DFT results

[r2SCAN+U] Tutton's salt Cs2Fe(SO4)2·6H2O, (10-2) surface, outermost layer H (out of OH), subsurface O, 2 H, H, O (out of OH) and OH: empty surface states below conduction bottom = 0.48 eV, tensile surface stress averaged over directions = 0.3 N/m
[r2SCAN] Ba3Lu2O6 [No. 139], (103) surface, outermost layer Ba, subsurface 2 O: empty surface states below conduction bottom = 0.18 eV, tensile surface stress averaged over directions = 0.8 N/m
[r2SCAN] La3MgAlS7 [No. 173], (11-20) surface, outermost layer La, subsurface LaS2: empty surface states below conduction bottom = 0.16 eV, tensile surface stress averaged over directions = 0.3 N/m
[r2SCAN+rVV10] Ba3SiS5 [No. 62], (100) surface, outermost layer Ba, subsurface S and 2 S: empty surface states below conduction bottom = 0.52 eV, tensile surface stress averaged over directions = 0.7 N/m
[r2SCAN] BiGa2S4 [No. 126], (101) surface, outermost layer a half layer of S, subsurface a half layer of Ga, a half layer of S, S, Ga, S and Bi: empty surface states below conduction bottom = 0.33 eV, tensile surface stress averaged over directions = 0.0 N/m
[r2SCAN+rVV10] Ga2SiTe [No. 122], (001) surface, outermost layer a half layer of Ga, subsurface SiTe: empty surface states below conduction bottom = 0.38 eV, tensile surface stress averaged over directions = 0.3 N/m
[r2SCAN] SrInAsO [No. 186], (10-10) surface, outermost layer a half layer of In2O2, subsurface SrAs: empty surface states below conduction bottom = 0.18 eV, tensile surface stress averaged over directions = 0.2 N/m
[r2SCAN] ordered Ge0.5Si0.5O2 [No. 152], (01-12) surface, outermost layer O, subsurface O: empty surface states below conduction bottom = 0.32 eV, tensile surface stress averaged over directions = 0.2 N/m